DFT results

Calculations on Hf5ZrZn6 (space group Immm) with r2SCAN meta-GGA yield an interband ε_2 at 0.5 eV of 42, an interband ε_2 at 0.75 eV of 37, an interband ε_2 at 1 eV of 29, an interband ε_2 at 1.25 eV of 24, an interband ε_2 at 1.5 eV of 27 and an interband ε_2 at 2 eV of 27. With r2SCAN meta-GGA, we obtain for tetragonal GdB₂C₂ (space group P4/mbm, #127) an interband ε_2 at 3 eV of 4.9 and an interband ε_2 at 5 eV of 5.6. Calculations on monoclinic Eu₃Ga₄Ge₆ (space group C2/m, #12) with r2SCAN meta-GGA yield an interband ε_2 at 0.5 eV of 23, an interband ε_2 at 0.75 eV of 20, an interband ε_2 at 1 eV of 17, an interband ε_2 at 1.25 eV of 15, an interband ε_2 at 1.5 eV of 16 and an interband ε_2 at 2 eV of 22. Calculations on orthorhombic CaZr₂S₄ (space group Cmcm, #63) with r2SCAN meta-GGA yield an interband ε_2 at 3 eV of 3.4 and an interband ε_2 at 5 eV of 7.4. With r2SCAN meta-GGA, we obtain for hexagonal ordered Hf₀.₅Ti₀.₅B₂ (space group P6/mmm, #191) an interband ε_2 at 0.5 eV of 31, an interband ε_2 at 0.75 eV of 33, an interband ε_2 at 1 eV of 34, an interband ε_2 at 1.25 eV of 33, an interband ε_2 at 1.5 eV of 29 and an interband ε_2 at 2 eV of 23. Calculations on monoclinic Zr₂GaSb (space group P2₁/m, #11) with r2SCAN meta-GGA yield an interband ε_2 at 3 eV of 12 and an interband ε_2 at 5 eV of 11. With r2SCAN meta-GGA, we obtain for La3Tl5 (space group Cmcm) an interband ε_2 at 3 eV of 12 and an interband ε_2 at 5 eV of 6.1. With r2SCAN meta-GGA, we obtain for orthorhombic Y₂PtCuGa₄ (space group Amm2, #38) an interband ε_2 at 3 eV of 15 and an interband ε_2 at 5 eV of 9.8. Calculations on hexagonal ScAgSn (space group P6̄2m, #189) with r2SCAN meta-GGA yield an interband ε_2 at 0.5 eV of 22, an interband ε_2 at 0.75 eV of 22, an interband ε_2 at 1 eV of 30, an interband ε_2 at 1.25 eV of 27, an interband ε_2 at 1.5 eV of 23 and an interband ε_2 at 2 eV of 23. Calculations on Hf2SbSe2 (space group R-3m) with r2SCAN+rVV10 yield an interband ε_2 at 3 eV of 9.5 and an interband ε_2 at 5 eV of 9.7. Calculations on tetragonal ScZr₂Ni₃ (space group P4/mmm, #123) with r2SCAN meta-GGA yield an interband ε_2 at 0.5 eV of 55, an interband ε_2 at 0.75 eV of 30, an interband ε_2 at 1 eV of 23, an interband ε_2 at 1.25 eV of 15, an interband ε_2 at 1.5 eV of 11 and an interband ε_2 at 2 eV of 11. Calculations on Y4Co3Al16 (space group P4/mmm) with r2SCAN meta-GGA yield an interband ε_2 at 3 eV of 18 and an interband ε_2 at 5 eV of 9.8. With r2SCAN meta-GGA, we obtain for fcc Ni an interband ε_2 at 3 eV of 9.1 and an interband ε_2 at 5 eV of 3.2. With r2SCAN meta-GGA, we obtain for tetragonal EuFe₂As₂ (space group I4/mmm, #139) an interband ε_2 at 3 eV of 9.8 and an interband ε_2 at 5 eV of 9.2. With r2SCAN meta-GGA, we obtain for Mg2CuAu4Sn (space group R-3m) an interband ε_2 at 3 eV of 8.1 and an interband ε_2 at 5 eV of 3.6. With r2SCAN meta-GGA, we obtain for orthorhombic CaPd₆Ag₆ (space group Immm, #71) an interband ε_2 at 0.5 eV of 78, an interband ε_2 at 0.75 eV of 47, an interband ε_2 at 1 eV of 29, an interband ε_2 at 1.25 eV of 18, an interband ε_2 at 1.5 eV of 15 and an interband ε_2 at 2 eV of 12. With r2SCAN meta-GGA, we obtain for rhombohedral Li₂Pd₃P (space group R3̄m, #166) an interband ε_2 at 0.5 eV of 50, an interband ε_2 at 0.75 eV of 30, an interband ε_2 at 1 eV of 16, an interband ε_2 at 1.25 eV of 11, an interband ε_2 at 1.5 eV of 9.4 and an interband ε_2 at 2 eV of 12. With r2SCAN meta-GGA, we obtain for orthorhombic AgZn₅Al₂ (space group Pbam, #55) an interband ε_2 at 3 eV of 13 and an interband ε_2 at 5 eV of 2.0. With r2SCAN meta-GGA, we obtain for tetragonal Ti₂NbFe₃ (space group P4/mmm, #123) an interband ε_2 at 3 eV of 20 and an interband ε_2 at 5 eV of 10. With r2SCAN meta-GGA, we obtain for tetragonal CaY₄Rh₅ (space group P4/mmm, #123) an interband ε_2 at 3 eV of 8.3 and an interband ε_2 at 5 eV of 9.4. With r2SCAN meta-GGA, we obtain for cubic Sc₆Zn₂ON (space group Fm3̄m, #225) an interband ε_2 at 3 eV of 8.0 and an interband ε_2 at 5 eV of 7.2. Calculations on PdAsTe (space group P213) with r2SCAN meta-GGA yield an interband ε_2 at 3 eV of 18 and an interband ε_2 at 5 eV of 5.6. With r2SCAN meta-GGA, we obtain for orthorhombic Sc₃Ir₄Al (space group Pmmm, #47) an interband ε_2 at 3 eV of 9.5 and an interband ε_2 at 5 eV of 17. Calculations on La3ScZn4 (space group P4/mmm) with r2SCAN meta-GGA yield an interband ε_2 at 3 eV of 8.4 and an interband ε_2 at 5 eV of 6.6.